{"compound": "Ba2TeSe3", "space_group": "Immm", "method": "r²SCAN+rVV10", "real part of the dielectric constant at a wavelength of 633 nm": 4.0, "imaginary permittivity ε″ at 633 nm": 1.3}
{"compound": "In2Te5(I)", "space_group": "Cc", "method": "r²SCAN+SOC", "remark": "The undoped crystal's own electrons and holes change the coefficient by 10 μV/K or more up to 10¹⁸ per cm³ at 900 K, and the second set's often at heavier doping and lower temperature too. Those values hang on the gap, and on giving electrons and holes the same relaxation time. r2SCAN usually makes a gap too narrow. HSE06 gives these bands a gap of 1.22 eV", "electrical conductivity per relaxation time σ/τ of the undoped material in its most conductive direction at 600 K [×10¹⁸ per Ω m s]": 0.0014, "electrical conductivity per relaxation time σ/τ of the undoped material in its most conductive direction at 900 K [×10¹⁸ per Ω m s]": 0.055, "second-largest eigenvalue of the σ/τ tensor at zero doping and 600 K [×10¹⁸ per Ω m s]": 0.00057, "second-largest eigenvalue of the σ/τ tensor at zero doping and 900 K [×10¹⁸ per Ω m s]": 0.021, "electrical conductivity divided by relaxation time (undoped, third-best conducting axis, 600 K) [×10¹⁸ per Ω m s]": 0.00025, "electrical conductivity divided by relaxation time (undoped, third-best conducting axis, 900 K) [×10¹⁸ per Ω m s]": 0.010}
{"compound": "In₃Na₇Se₈", "space_group": "No. 2", "method": "r²SCAN+rVV10", "elastic tensor component C44 [GPa]": 18.5, "elastic tensor component C55 [GPa]": 13.8, "elastic tensor component C66 [GPa]": 11.9, "elastic tensor component C14 [GPa]": -3.8, "elastic tensor component C15 [GPa]": -1.4, "elastic tensor component C16 [GPa]": -1.0}
{"compound": "Ga₄GeAs₃", "space_group": "No. 215", "method": "r²SCAN", "density ρ [g cm⁻³]": 5.22, "decomposition energy (negative if stable) [meV atom⁻¹]": 67, "cohesive energy [eV/atom]": 3.25, "total DOS at the Fermi energy [per eV per atom]": 0.40}
{"compound": "NdTeF", "space_group": "P4/nmm", "method": "r²SCAN", "Te-site V_zz [×10²¹ V/m²]": -3.97, "η_Q(Te)": 0.00, "F-site V_zz [×10²¹ V/m²]": -0.62, "η_Q(F)": 0.00}
{"compound": "YVO3", "space_group": "P63cm", "system": "at 300 K", "method": "r²SCAN+U", "cubic anharmonic force as a percentage of the harmonic force at classical thermal displacements": 16, "percent of heat-carrying phonon scattering due to four-phonon processes": 3, "tunnelling contribution as a percentage of thermal conductivity": 6}
{"compound": "LuNbO4", "space_group": "C2/m", "system": "(001) surface, 6.7 Å film", "method": "HISS+SOC", "theoretical energy band gap [eV]": 5.74}
{"compound": "SnSr₃OS₄", "space_group": "No. 29", "system": "without spin polarization", "method": "r²SCAN", "density ρ [g cm⁻³]": 3.95, "cohesive energy [eV/atom]": 4.58}